Computed values

Task: estimate the r2SCAN result for Fe7 Ga2 Sc3 (space group #166).
Answer: theoretical VBM–CBM gap 0.00 eV

Task: estimate the r2SCAN result for Ba1 Bi2 Mo4 O16 (space group #15) (calculated at 300 K).
Answer: κ$_{L}$ along a 1.3 W/m·K, b-axis lattice thermal conductivity 1.2 W/m·K and κ$_{L}$ along c 0.88 W/m·K

Task: estimate the v2-sregTM result for Cl6 Hg1 Mn1 Na2 (space group #146) (antiferromagnetic order between adjacent (0001) planes).
Answer: net magnetic moment μ 0.00 μB per atom

Task: estimate the DD-RSH-CAM result for an Ag interstitial ($\mathrm{Ag_{i}}$) in B1 magnesia (remark: further charges may be stable).
Answer: E(1-/0) - E$_{VBM}$ 7.72 eV and E$_{CBM}$ - E(1-/0) 0.85 eV

Task: estimate the r2SCAN result for Bi1 O4 Zr1 (space group #2).
Answer: B/G 2.72, longitudinal sound velocity 4.77 km s⁻¹, S-wave velocity V$_{S}$ 2.37 km s⁻¹, average elastic wave velocity v$_{m}$ 2.66 km s⁻¹, Debye temperature (Θ$_{D}$) 335 K and glass limit of κ$_{lat}$ 0.94 W/m·K

Task: estimate the PBEsol result for Ge1 Y1 Zr1 (space group #129).
Answer: lowest zone-center optical phonon frequency (negative if imaginary) 97.71 cm^-1, ab-plane electron-phonon resistivity at 300 K 44.00 uOhm cm, phonon-limited resistivity along the c axis at 300 K 102.2 uOhm cm, electron-phonon mass enhancement parameter λ 0.449 and electronic mean free path ℓ at 300 K 3.268 nm

Task: estimate the HSE06 result for a two-dimensional (2D) nanosheet of Cd2 H2 O3.
Answer: theoretical largest E$_{g}$ near the Fermi energy 2.454 eV and theoretical occupied-unoccupied gap 2.454 eV

Q: What does r²SCAN+rVV10 give for C₉H₆DyN₃O₇ (space group P-1)?
A: The effective mass of electrons (5° from the normal to the a–c plane) is 2.5 m0, the effective electron mass at 3° to the a direction is 13 m0 and the conduction-band effective mass at 3° from the normal to the (001) plane is 37 m0.